Calculated properties

[r²SCAN+rVV10] Lu2BaTe4 (No. 62): density ρ = 6.98 g/cm3, formation energy with respect to competing phases = -43 meV atom⁻¹, E_coh per atom = 4.81 eV atom⁻¹
[DFT-r2SCAN] Be4Rh3Co2 (No. 139): density ρ = 8.27 g/cm3, formation energy with respect to competing phases = 42 meV atom⁻¹, E_coh per atom = 5.01 eV atom⁻¹, density of states at the Fermi energy = 0.42 per eV per atom
[r²SCAN+D4] AuGeTe (No. 31): density ρ = 8.50 g/cm3, formation energy with respect to competing phases = 42 meV atom⁻¹, density of states at the Fermi energy = 0.32 per eV per atom
[DFT-r2SCAN] VAg2F7 (No. 15): density ρ = 4.76 g/cm3
[DFT-r2SCAN] Ag6(AsF6)F6 (R-3): density ρ = 5.35 g/cm3
[DFT-r2SCAN] Sc2Si (No. 140): density ρ = 3.22 g/cm3, E_coh per atom = 4.85 eV atom⁻¹, density of states at the Fermi energy = 0.675 per eV per atom
[r²SCAN+U] TlNiInI6 (P4/nbm): density ρ = 3.46 g/cm3, formation energy with respect to competing phases = 224 meV atom⁻¹
[DFT-r2SCAN] UNa2F8 (No. 139): density ρ = 4.58 g/cm3, formation energy with respect to competing phases = -55 meV atom⁻¹, E_coh per atom = 4.68 eV atom⁻¹